Computed values

We ran r2SCAN on BiAsO4 (space group I41/a) and found that its vibrational entropy (50 K) is 13.8 J/(mol K), its vibrational entropy (100 K) is 40.8 J/(mol K), its vibrational entropy (200 K) is 91.8 J/(mol K), its vibrational entropy (298 K) is 133.2 J/(mol K), its vibrational entropy (600 K) is 222.0 J/(mol K) and its vibrational entropy (1000 K) is 294.6 J/(mol K). As measured, BiAsO4 (phase not stated) has a standard entropy of 168.07 J/(mol K) (298.15 K).
We ran r2SCAN on BaSr2MgSi2O8 (space group P-3m1) and found that its vibrational entropy (50 K) is 22 J/(mol K), its vibrational entropy (100 K) is 81 J/(mol K), its vibrational entropy (200 K) is 197 J/(mol K), its vibrational entropy (298 K) is 290 J/(mol K), its vibrational entropy (600 K) is 493 J/(mol K) and its vibrational entropy (1000 K) is 659 J/(mol K).